Computed values

- trigonal SrAs2O6 (P-31m, no. 162): r2SCAN with HSE06 band edges p-type doping limit above the VBM 1.55 eV, n-type Fermi-level limit below the conduction band edge 0.85 eV
- brookite TiO2 (Pbca): r2SCAN with HSE06 band edges p-type doping limit above the VBM 1.65 eV, n-type Fermi-level limit below the conduction band edge -0.44 eV
- tetragonal Hf3Ni4Bi4 (I-42m, no. 121): r2SCAN with HSE06 band edges p-type doping limit above the VBM 0.24 eV, n-type Fermi-level limit below the conduction band edge -0.50 eV
- arsenopyrite-type FeSbS: r2SCAN with HSE06 band edges p-type doping limit above the VBM -0.09 eV, n-type Fermi-level limit below the conduction band edge -0.27 eV
- rhombohedral Y2ScInS6 (R3, no. 146): r2SCAN with HSE06 band edges p-type doping limit above the VBM 0.83 eV, n-type Fermi-level limit below the conduction band edge 0.16 eV
- RhPSe (P213): r2SCAN with HSE06 band edges p-type doping limit above the VBM 0.27 eV, n-type Fermi-level limit below the conduction band edge 0.04 eV
- Bi4In2S9 (P-3c1): r2SCAN+rVV10 with HSE06 band edges p-type doping limit above the VBM 0.31 eV, n-type Fermi-level limit below the conduction band edge 0.10 eV
- cubic CaIn2O4 (Fd-3m, no. 227): r2SCAN with HSE06 band edges p-type doping limit above the VBM 1.97 eV, n-type Fermi-level limit below the conduction band edge -0.39 eV
- orthorhombic La2SnS5 (Pbam, no. 55): r2SCAN with HSE06 band edges p-type doping limit above the VBM -0.01 eV, n-type Fermi-level limit below the conduction band edge -0.81 eV